Within PET-MAD-S 1.6 (machine-learned potential), rhombohedral GaInPdBa in R3m is found to have a unit cell volume (hexagonal axes, Z = 3) of 322.4 Å³ and a volume per atom of 26.86 Å³. Within r2SCAN meta-GGA, tetragonal ThCe2O6 in I4/mmm is found to have a cell volume (18 atoms) of 248.9 Å³ and a volume per atom of 13.83 Å³. Within GGA-PBE, SrMg(SO4)2 in C2/m is found to have a volume of the unit cell (Z = 2) of 328.8 Å³ and a volume per atom of 13.70 Å³. wurtzite gallium(III) phosphide in P6_3mc was studied in PBE+D3, where its cell volume V (Z = 2) equals 83.72 Å³. Within GGA-PBEsol, tetragonal Nb3TaIn2Ge4Sb2 in I4mm is found to have a unit-cell volume of 451.5 Å³ and a number of formula units Z of 2. rock-salt lanthanum monosulfide was studied in r2SCAN meta-GGA, where its cell volume equals 204.3 Å³ and its number of formula units Z equals 4. Within r2SCAN meta-GGA, tetragonal CdAuCuO in P4/nmm is found to have a unit cell volume of 1111 Å³, a number of formula units Z of 20 and a volume per atom of 13.89 Å³. Within GGA-PBEsol, tetragonal TaNb2N3 in I4/mmm is found to have a conventional cell volume (Z = 2) of 126.1 Å³. monoclinic holmium niobate (HoNbO4) in P2/c was studied in r2SCAN meta-GGA, where its unit-cell volume equals 144.4 Å³ and its number of formula units Z equals 2. zinc-blende aluminum arsenide in F-43m was studied in GGA-PBE, where its volume of the unit cell (Z = 4) equals 188.3 Å³. orthorhombic NbZr3N4 in Pmm2 was studied in r2SCAN meta-GGA, where its conventional cell volume equals 93.38 Å³, its number of atoms in the cell equals 8 and its volume per atom equals 11.67 Å³. Mn3CoAlGe in P4mm was studied in r2SCAN meta-GGA, where its unit-cell volume (6 atoms) equals 82.68 Å³. Within PET-OMat-S (machine-learned potential), tetragonal AuBSe2 in I-42d is found to have a unit cell volume (Z = 4) of 310.5 Å³. Heusler MnCo2Sb in Fm-3m was studied in PET-OMat-S (machine-learned potential), where its unit cell volume (16 atoms) equals 216.6 Å³ and its volume per atom equals 13.54 Å³. monoclinic CuTa6C3S6 in C2/m was studied in GGA-PBEsol, where its cell volume equals 476.6 Å³ and its number of formula units Z equals 2. Within r2SCAN meta-GGA, rhombohedral PaTh3C4 in R-3m is found to have a unit cell volume (hexagonal axes) of 447.1 Å³ and a number of formula units Z of 3. HfTa in Fd-3m was studied in GGA-PBEsol, where its conventional cell volume (16 atoms) equals 307.7 Å³. orthorhombic CuPdSc in Cmcm was studied in r2SCAN meta-GGA, where its volume of the conventional unit cell equals 195.5 Å³, its number of atoms in the cell equals 12 and its volume per atom equals 16.29 Å³. Within r2SCAN meta-GGA, tetragonal PaGaTl2F8 in I-4m2 is found to have a conventional cell volume of 446.6 Å³, a number of formula units Z of 2 and a volume per atom of 18.61 Å³. FeIr3 in Pm-3m was studied in GGA-PBEsol (remark: not the ground state; doubtful), where its unit cell volume (4 atoms) equals 52.58 Å³. tetragonal RuU2C2 in I4/mmm was studied in r2SCAN meta-GGA (remark: doubtful), where its unit cell volume (10 atoms) equals 148.9 Å³. Within DFT-LDA, hexagonal RuHfB in P-62m is found to have a cell volume V (9 atoms) of 112.2 Å³ and a volume per atom of 12.47 Å³. Within HSE06 hybrid DFT, TaMnPtRh in I-4m2 is found to have a unit-cell volume of 122.2 Å³ and a number of formula units Z of 2. Within GGA-PBE, monoclinic Ta2ZrPbSe8 in Cm is found to have a unit cell volume (24 atoms) of 715.5 Å³.